LuAl2GaN4 in Cmmm / HSE06 / unit cell volume (16 atoms) 159.6 Å³
Cu2AgMn6O12 in P-3 / PBE+U / unit cell volume (Z = 1) 220.5 Å³ / volume per atom 10.50 Å³
InSbSe in Pm / r²SCAN+rVV10 / unit cell volume (Z = 2) 200.3 Å³
CZTS in C2 / PBEsol / conventional cell volume (Z = 2) 311.0 Å³ / volume per atom 19.44 Å³
high-pressure orthorhombic iron tetraphosphide / r2SCAN / unit cell volume 281.6 Å³ / number of formula units Z 4
Ba2AgGa7 in P-4m2 / r2SCAN / volume of the unit cell (Z = 1) 225.6 Å³ / volume per atom 22.56 Å³
SrNi2Ga5 in Immm / HSE12s / volume of the unit cell (Z = 2) 275.5 Å³
Ta3Sr5SbO15 in P3m1 / r2SCAN / conventional cell volume 321.9 Å³ / number of formula units Z 1
Cd2Ba3O3S2 in R3m / r2SCAN / unit cell volume (hexagonal axes) 705.3 Å³ / number of atoms in the cell 30 / volume per atom 23.51 Å³
gahnite (zinc aluminate) / r2SCAN / cell volume V 528.6 Å³ / number of atoms in the cell 56
PbTi4SiN2 in P2/m / PBEsol / volume of the conventional unit cell (8 atoms) 108.5 Å³ / volume per atom 13.56 Å³
Al2Ba3GeSi in C2/c / r2SCAN / unit-cell volume (28 atoms) 890.5 Å³ / volume per atom 31.80 Å³
Cu6B3CN4 in P3m1 / r²SCAN+rVV10 / volume of the conventional unit cell (14 atoms) 121.7 Å³
zinc germanium nitride in R3m / PBEsol / unit-cell volume (hexagonal axes, 12 atoms) 138.6 Å³
zinc-blende SiGe / PBE / unit-cell volume 176.3 Å³ / number of formula units Z 4
PbRuO3 in R3m / WC (remark: not the ground state) / volume of the unit cell (hexagonal axes) 185.4 Å³ / number of formula units Z 3 / volume per atom 12.36 Å³
NiAg2Cl4 in Cmmm / PBE / unit cell volume 331.4 Å³ / number of formula units Z 2
AlInO3 in Pm-3m / r2SCAN / conventional cell volume (5 atoms) 49.25 Å³
NiCuV in Imm2 / PBE / unit cell volume (6 atoms) 71.31 Å³ / volume per atom 11.89 Å³
Zr4GdC4N in P4/nmm / r2SCAN / unit cell volume (20 atoms) 270.4 Å³ / volume per atom 13.52 Å³
V4Li2Na2SeS7 in Cm / r2SCAN / volume of the unit cell (32 atoms) 502.3 Å³
Y2FeC2 in C2/m / r²SCAN+rVV10 / conventional cell volume 314.5 Å³ / number of formula units Z 4
trigonal cesium antimony chloride in P-3m1 / MS-PBEl / volume of the unit cell 529.0 Å³ / number of atoms in the cell 14
NiKSe in Pnma / r2SCAN / unit cell volume 295.4 Å³ / number of atoms in the cell 12